Calculations on K2MgCl4 [I4/mmm] with GGA-PBEsol yield a volume of the unit cell of 372.0 Å³ and a number of atoms in the cell of 14. Calculations on Bi2O2Se [I4/mmm] with GGA-PBEsol yield a unit cell volume of 182.2 Å³, a number of atoms in the cell of 10 and a volume per atom of 18.22 Å³. Calculations on Au3Ag2Cu2In2 [P3m1] with GGA-PBEsol yield a unit cell volume (9 atoms) of 149.5 Å³ and a volume per atom of 16.61 Å³. Calculations on BaZrO2 [R3m] with SevenNet-0 (machine-learned potential) yield a unit cell volume (hexagonal axes, 12 atoms) of 252.3 Å³. With MS2, we obtain for GaAlP2 [P3m1] a conventional cell volume of 165.0 Å³ and a number of formula units Z of 2. Calculations on BaSrLaBiO6 [Cm] with HSE yield a cell volume V (20 atoms) of 328.1 Å³. With r²SCAN, we obtain for Ba3V2O7 [I4/mmm] a cell volume of 330.5 Å³ and a number of formula units Z of 2. Calculations on SrAgSi3 [I4mm] with PET-MAD-S 1.6 (machine-learned potential) yield a unit cell volume (Z = 2) of 197.1 Å³. Calculations on monoclinic tantalum ditelluride [C2/m] with r²SCAN+D3(BJ) yield a cell volume (Z = 6) of 477.4 Å³ and a volume per atom of 26.52 Å³. With MACE-MPA-0 (machine-learned potential), we obtain for TiTaWN3 [Pm] a unit cell volume (12 atoms) of 121.8 Å³ and a volume per atom of 10.15 Å³. Calculations on Mg3F2Br4 [I4/mmm] with RPBE yield a volume of the unit cell (18 atoms) of 496.6 Å³. Calculations on KTl3I4 [Cmmm] with DFT-LDA yield a cell volume of 617.8 Å³ and a number of formula units Z of 2. Calculations on Sr2Si3O8 [P21/c] with PBE0 yield a unit cell volume (52 atoms) of 768.6 Å³. With r²SCAN+rVV10, we obtain for YPtZn [Pnma] a volume of the conventional unit cell (Z = 4) of 229.6 Å³. Calculations on TaPO5 [C2/c] with r²SCAN yield a unit cell volume of 354.8 Å³, a number of formula units Z of 4 and a volume per atom of 12.67 Å³. Calculations on BaZnGe2O6 [R-3] with HSE yield a unit cell volume (hexagonal axes, Z = 3) of 422.8 Å³. With PET-OMAD-S (machine-learned potential), we obtain for ZrTiS4 [Imma] a volume of the conventional unit cell of 492.2 Å³ and a number of formula units Z of 4. With DFT-LDA, we obtain for KNaMnH6 [F-43m] a unit cell volume (Z = 4) of 423.4 Å³. Calculations on Li2Pd3Au7 [Fmmm] with r²SCAN yield a unit cell volume of 774.2 Å³ and a number of formula units Z of 4. With r²SCAN, we obtain for Al2Ga2SbAs3 [Pmm2] a conventional cell volume of 194.6 Å³ and a number of formula units Z of 1. Calculations on Zr9C6As4 [C2/m] with r²SCAN yield a unit cell volume (Z = 2) of 598.5 Å³. With SG4, we obtain for GaBiTe2 [C2/m] a unit cell volume (8 atoms) of 231.9 Å³. With r²SCAN+rVV10, we obtain for Y2Ni2S5 [P42/m] a unit cell volume (18 atoms) of 344.2 Å³. With GGA-PBE, we obtain for Nb2Ni2GeSi3 [Pm] a unit cell volume of 115.6 Å³ and a number of formula units Z of 1. Calculations on In2Si2O7 [C2/m] with PET-OMAD-S (machine-learned potential) yield a volume of the unit cell (22 atoms) of 265.1 Å³. Calculations on hcp technetium with r²SCAN yield a conventional cell volume (2 atoms) of 28.40 Å³ and a volume per atom of 14.20 Å³. With r²SCAN, we obtain for Li4Zn3Ga [P-4m2] a unit cell volume of 113.4 Å³, a number of atoms in the cell of 8 and a volume per atom of 14.18 Å³. With DFT-LDA, we obtain for Al5P2As3 [R3m] a volume of the unit cell (hexagonal axes) of 641.0 Å³ and a number of formula units Z of 3. Calculations on copper [Fm-3m] with DFT-LDA yield a conventional cell volume of 43.76 Å³ and a number of atoms in the cell of 4. With HSE, we obtain for Au3Pd [I4/mmm] a volume of the unit cell (Z = 2) of 134.9 Å³ and a volume per atom of 16.86 Å³. With AM05, we obtain for Nb4VC2N3 [P-6m2] a unit cell volume (10 atoms) of 104.1 Å³. With r²SCAN+rVV10, we obtain for IrGa15Si8Te8 [C2] a unit cell volume of 1611 Å³ and a number of formula units Z of 2.